Calculated properties

We ran PBEsol on the (100) surface of Mg3MnO4 [I4/mmm] (6.4 Å film) (remark: not the ground state) and found that its surface electron affinity is 1.9 eV. We ran r²SCAN on a Ga2MgN4Si(1 0 0) slab [I-42m] (d_slab = 6.8 Å) and found that its surface electron affinity is 5.9 eV. When a B4InSb5(1 0 0) slab [Imm2] (d_slab = 7.5 Å) is calculated with r²SCAN, the surface electron affinity is 4.4 eV. When the (010) surface of IrSiTe [P21/c] (ending in Si over Te, from the bulk band edges) is calculated with r²SCAN, the surface electron affinity is 4.4 eV. We ran r2SCAN+U on a MgMnO6Si2(0 0 1) slab [C2/c] (outermost layer O, subsurface O and SiO, from the bulk band edges) and found that its surface electron affinity is 2.1 eV. When the (010) surface of La2MgZnS5 [Cmc21] (ending in S over Mg, from the bulk band edges) is calculated with HSE06, the surface electron affinity is 4.1 eV. We ran r²SCAN on a CuAu-ordered GaInP2(1 1 2) slab [P-4m2] (outermost layer P, subsurface InGa, from the bulk band edges) and found that its surface electron affinity is 4.0 eV. We ran GAM on the (10-10) surface of CsInBr3 [R-3] (4.7 Å film) and found that its surface electron affinity is 3.4 eV. We ran r2SCAN+rVV10 on an Ag2In2Se3Te(1 1 0) slab [C2] (outermost layer Ag, subsurface Se, from the bulk band edges) and found that its surface electron affinity is 5.2 eV. We ran HSE06 on a Cs2F6Tc(10-10) slab [P-3m1] (outermost layer Cs, subsurface F, from the bulk band edges) and found that its surface electron affinity is 1.7 eV. We ran HSE06 on an Al3AsGaSb3(11-20) slab [P3m1] (d_slab = 10.7 Å) and found that its surface electron affinity is 3.7 eV. When a NaNbS2(10-14) slab [P63/mmc] (outermost layer S, subsurface S and Na2Nb2, from the bulk band edges) is calculated with r²SCAN, the surface electron affinity is 2.8 eV. We ran HSE06 on the (20-1) surface of InSb2S4Cl [C2/m] (ending in S over S, 2 Sb (out of Sb2Cl) and 2 S, from the bulk band edges) and found that its surface electron affinity is 4.2 eV. We ran r²SCAN on an As3Ca2Mg2(1 0 -1) slab [C2/m] (outermost layer Mg, subsurface CaAs2, from the bulk band edges) and found that its surface electron affinity is 2.9 eV. When a LaNiSb(1 1 1) slab [F-43m] (outermost layer a half-occupied layer of La, subsurface Sb, from the bulk band edges) is calculated with HSE06, the surface electron affinity is 1.4 eV. We ran N12-SX on an isolated sheet of Br3Ga2P3Si2 (remark: doubtful) and found that its electron affinity is 3.4 eV.